We ran r2SCAN on YPdSi2 in Pnma and found that its energy above hull is 0.0 meV/atom, its cohesive energy is 5.28 eV/atom, its states at Fermi level is 0.30 per eV per atom, its unenhanced Sommerfeld coefficient is 2.84 mJ/(mol K²) and its density is 5.91 g/cm³.
We ran r2SCAN on orthorhombic potassium monofluorophosphate (K2PO3F) in No. 62 and found that its isochoric heat capacity (50 K) is 46.9 J/(mol K), its isochoric heat capacity (100 K) is 82.6 J/(mol K), its isochoric heat capacity (200 K) is 114.1 J/(mol K), its isochoric heat capacity (298 K) is 131.6 J/(mol K), its isochoric heat capacity (600 K) is 157.5 J/(mol K) and its isochoric heat capacity (1000 K) is 167.3 J/(mol K).
We ran PBEsol+DMFT on cubic Ga4 Mn8 Ta3 Ti1 in No. 221 and found that its electronic heat capacity coefficient γ is 151.94 mJ/(mol K²).
When monoclinic Ba2 S7 Si2 Zn1 in No. 15 is calculated with r²SCAN+rVV10, the vibrational entropy (50 K) is 44 J/(mol K), the vibrational entropy (100 K) is 126 J/(mol K), the vibrational entropy (200 K) is 260 J/(mol K), the vibrational entropy (298 K) is 359 J/(mol K), the vibrational entropy (600 K) is 553 J/(mol K) and the vibrational entropy (1000 K) is 702 J/(mol K).
When monoclinic Fe3 Ir8 in No. 12 is calculated with r2SCAN, the energy above hull is 27 meV/atom, the cohesive energy is 6.55 eV/atom, the states at Fermi level is 0.68 per eV per atom, the unenhanced Sommerfeld coefficient is 17.6 mJ/(mol K²), the density is 18.77 g/cm³ and the formation energy with spin-orbit coupling is -0.098 eV/atom.
We ran r²SCAN+rVV10 on Al0.65Si0.19B0.16O0.83N0.51 glass (remark: a learned potential made the glass) and found that its vibrational entropy at 300 K is 1.43 k_B per atom and its zero-point energy is 102 meV/atom.
We ran r2SCAN on Ba2SrF6 in Immm and found that its vibrational entropy (50 K) is 23.4 J/(mol K), its vibrational entropy (100 K) is 82.8 J/(mol K), its vibrational entropy (200 K) is 193.5 J/(mol K), its vibrational entropy (298 K) is 273.6 J/(mol K), its vibrational entropy (600 K) is 423.9 J/(mol K) and its vibrational entropy (1000 K) is 537.3 J/(mol K).
We ran PBEsol+DMFT on trigonal Ni5 Rh4 Ru1 in No. 156 (under biaxial strain of +0.75% in the (0001) plane) and found that its electronic heat capacity coefficient γ is 71.34 mJ/(mol K²).
When orthorhombic titanium diantimonide (TiSb2) in No. 62 is calculated with r2SCAN, the energy above hull is 66 meV/atom, the cohesive energy is 3.61 eV/atom, the states at Fermi level is 0.22 per eV per atom, the unenhanced Sommerfeld coefficient is 1.59 mJ/(mol K²), the density is 7.35 g/cm³ and the formation energy with spin-orbit coupling is -0.349 eV/atom.
When monoclinic Mo1 Nb1 S6 V1 in No. 8 (under biaxial strain of +1% in the (001) plane) is calculated with PBEsol+DMFT, the electronic heat capacity coefficient γ is 11.106 mJ/(mol K²).
We ran PBEsol+DMFT on a (001)-oriented surface of tetragonal Mn4 P2 Sc1 in No. 136 (9.1 Å thick film) and found that its electronic heat capacity coefficient γ is 23.793 mJ/(mol K²).
We ran r2SCAN on trigonal Ac3 Li2 O9 Os1 in No. 164 and found that its energy above hull is 47 meV/atom, its cohesive energy is 5.77 eV/atom, its states at Fermi level is 0.29 per eV per atom, its unenhanced Sommerfeld coefficient is 10.2 mJ/(mol K²), its density is 9.06 g/cm³ and its formation energy with spin-orbit coupling is -2.608 eV/atom.
When tetragonal Au1 In3 Pd12 in No. 123 is calculated with r2SCAN, the energy above hull is 21 meV/atom, the cohesive energy is 4.12 eV/atom, the states at Fermi level is 0.69 per eV per atom, the unenhanced Sommerfeld coefficient is 25.9 mJ/(mol K²), the density is 11.91 g/cm³ and the formation energy with spin-orbit coupling is -0.377 eV/atom.
When amorphous Ge20Sb5S48Te27 is calculated with r²SCAN+rVV10 (remark: a learned potential made the glass), the vibrational entropy at 300 K is 4.50 k_B per atom and the zero-point energy is 34.1 meV/atom.
When Zr5Pt3 in P63/mcm is calculated with r²SCAN, harmonic, the ratio of the lowest phonon gap's upper edge to its lower (1 if there is no gap) by r2SCAN is 1, the zero-point energy by r2SCAN is 22.0 meV per atom and the vibrational entropy at 298 K by r2SCAN is 334.4 J/(mol K).
When tetragonal Fe1 P2 Ru1 Sr1 in No. 119 is calculated with PBEsol+DMFT, the electronic heat capacity coefficient γ is 6.715 mJ/(mol K²).
When tetragonal Ga1 La1 N1 Ni1 in No. 129 is calculated with r2SCAN, the energy above hull is 50 meV/atom, the cohesive energy is 4.97 eV/atom, the states at Fermi level is 0.34 per eV per atom, the unenhanced Sommerfeld coefficient is 3.20 mJ/(mol K²) and the density is 7.24 g/cm³.
We ran r2SCAN on monoclinic Hf2 Sc2 Zr5 in No. 12 and found that its energy above hull is 90 meV/atom, its cohesive energy is 5.40 eV/atom, its states at Fermi level is 1.37 per eV per atom, its unenhanced Sommerfeld coefficient is 28.98 mJ/(mol K²), its density is 7.14 g/cm³ and its formation energy with spin-orbit coupling is 0.064 eV/atom.
When orthorhombic Al1 Pd1 Tb1 in No. 62 is calculated with r2SCAN, the energy above hull is 0.0 meV/atom, the states at Fermi level is 0.43 per eV per atom, the unenhanced Sommerfeld coefficient is 3.06 mJ/(mol K²) and the density is 8.16 g/cm³.
We ran r²SCAN+rVV10 on CuCrTe4 in C2/m and found that its energy above hull is 54 meV/atom, its cohesive energy is 3.17 eV/atom, its states at Fermi level is 0.23 per eV per atom, its unenhanced Sommerfeld coefficient is 3.30 mJ/(mol K²), its density is 6.80 g/cm³ and its formation energy with spin-orbit coupling is -0.182 eV/atom.
When Hf3Si2 in P4/mbm is calculated with r²SCAN, harmonic, the ratio of the lowest phonon gap's upper edge to its lower (1 if there is no gap) by r2SCAN is 1.91, the zero-point energy by r2SCAN is 38.3 meV per atom and the vibrational entropy at 298 K by r2SCAN is 149.5 J/(mol K).
We ran r²SCAN, harmonic, at constant volume on trigonal B8 O3 Sc7 in No. 164 and found that its harmonic heat capacity at 298 K by r2SCAN is 310 J/(mol K).
When trigonal Ag1 In1 P2 Se6 in No. 163 is calculated with r²SCAN+rVV10, the isochoric heat capacity (50 K) is 100 J/(mol K), the isochoric heat capacity (100 K) is 164 J/(mol K), the isochoric heat capacity (200 K) is 212 J/(mol K), the isochoric heat capacity (298 K) is 230 J/(mol K), the isochoric heat capacity (600 K) is 244 J/(mol K) and the isochoric heat capacity (1000 K) is 247 J/(mol K).
We ran PBEsol+DMFT on cubic Nb1 Pt7 in No. 225 and found that its electronic heat capacity coefficient γ is 22.024 mJ/(mol K²).